Calculated properties

| crystal | space group | functional | result |
|---|---|---|---|
| SnSi2GeO8 | C2 | PW91 | volume of the unit cell 356.8 Å³; number of atoms in the cell 24 |
| Bi5SnPt3 | P2/m | DFT-r2SCAN | volume of the unit cell (18 atoms) 472.0 Å³ |
| CuF | F-43m | RPBE | volume of the unit cell (Z = 4) 124.3 Å³; volume per atom 15.54 Å³ |
| Zn2PdTi | Fm-3m | DFT-PBEsol | volume of the unit cell 224.6 Å³; number of formula units Z 4 |
| Al3Ga | Pm-3m | DFT-r2SCAN | volume of the unit cell 64.53 Å³; number of formula units Z 1; volume per atom 16.13 Å³ |
| Co3Nb | Fmmm | MS0 | volume of the unit cell 198.7 Å³; number of atoms in the cell 16 |
| Li3Cs2I5 | C2/m | r²SCAN+rVV10 | volume of the unit cell (20 atoms) 757.2 Å³; volume per atom 37.86 Å³ |
| Mn3NbFe2 | P4/mmm | DFT-r2SCAN | volume of the unit cell 83.38 Å³; number of atoms in the cell 6 |
| GaV4Ge2Si | I4/mcm | DFT-r2SCAN | volume of the unit cell (32 atoms) 445.1 Å³; volume per atom 13.91 Å³ |
| GaZn2Sc | P4/mmm | optB86b-vdW | volume of the unit cell 65.98 Å³; number of atoms in the cell 4; volume per atom 16.50 Å³ |
| Pd2B | I4/mcm | DFT-r2SCAN | volume of the unit cell (12 atoms) 140.8 Å³ |
| Zn3TeO2 | Cmc21 | DFT-r2SCAN | volume of the unit cell 380.1 Å³; number of atoms in the cell 24 |